Computed values

Task: estimate the r²SCAN result for SrHfTaIr2 (I-4m2).
Answer: reflectance at a wavelength of 450 nm 40 %, reflectance at a wavelength of 550 nm 40 %, reflectance at a wavelength of 633 nm 45 % and reflectance at a wavelength of 650 nm 46 %

Q: What does r²SCAN give for CaCu2In (Pnma)?
A: The reflectance at a wavelength of 450 nm is 59 %, the reflectance at a wavelength of 550 nm is 66 %, the reflectance at a wavelength of 633 nm is 66 % and the reflectance at a wavelength of 650 nm is 66 %.

Task: estimate the r²SCAN result for Sc6Se2S3 (C2/m).
Answer: reflectance at a wavelength of 450 nm 49 %, reflectance at a wavelength of 550 nm 58 %, reflectance at a wavelength of 633 nm 60 % and reflectance at a wavelength of 650 nm 60 %

Q: What does r²SCAN give for Ti5Rh6Au intermetallic (Immm)?
A: The reflectance at a wavelength of 450 nm is 55 %, the reflectance at a wavelength of 550 nm is 52 %, the reflectance at a wavelength of 633 nm is 52 % and the reflectance at a wavelength of 650 nm is 53 %.

Task: estimate the r²SCAN result for La3Cu3Au2 intermetallic (Cmcm).
Answer: reflectance at a wavelength of 450 nm 43 %, reflectance at a wavelength of 550 nm 51 %, reflectance at a wavelength of 633 nm 64 % and reflectance at a wavelength of 650 nm 65 %

Task: estimate the r²SCAN result for Hf2TiIn intermetallic (P4/mmm).
Answer: reflectance at a wavelength of 450 nm 52 %, reflectance at a wavelength of 550 nm 57 %, reflectance at a wavelength of 633 nm 58 % and reflectance at a wavelength of 650 nm 58 %

Task: estimate the r²SCAN result for ErNiBC (P4/nmm).
Answer: reflectance at a wavelength of 450 nm 48 %, reflectance at a wavelength of 550 nm 48 %, reflectance at a wavelength of 633 nm 50 % and reflectance at a wavelength of 650 nm 50 %

Q: What does r²SCAN give for SmOs2B2 (Fddd)?
A: The reflectance at a wavelength of 450 nm is 43 %, the reflectance at a wavelength of 550 nm is 52 %, the reflectance at a wavelength of 633 nm is 54 % and the reflectance at a wavelength of 650 nm is 54 %.

Task: estimate the r²SCAN result for ScRu2Al intermetallic (Imm2).
Answer: reflectance at a wavelength of 450 nm 54 %, reflectance at a wavelength of 550 nm 55 %, reflectance at a wavelength of 633 nm 53 % and reflectance at a wavelength of 650 nm 53 %

Task: estimate the r²SCAN result for La3ScZn4 intermetallic (P4/mmm).
Answer: reflectance at a wavelength of 450 nm 63 %, reflectance at a wavelength of 550 nm 58 %, reflectance at a wavelength of 633 nm 61 % and reflectance at a wavelength of 650 nm 61 %

Q: What does r²SCAN give for lanthanum magnesium manganese silicide (LaMgMnSi2) (I-4m2)?
A: The reflectance at a wavelength of 450 nm is 47 %, the reflectance at a wavelength of 550 nm is 47 %, the reflectance at a wavelength of 633 nm is 48 % and the reflectance at a wavelength of 650 nm is 48 %.

Task: estimate the r²SCAN result for lanthanum palladium copper silicide (La2Pd3CuSi4) (P-4m2).
Answer: reflectance at a wavelength of 450 nm 43 %, reflectance at a wavelength of 550 nm 46 %, reflectance at a wavelength of 633 nm 50 % and reflectance at a wavelength of 650 nm 50 %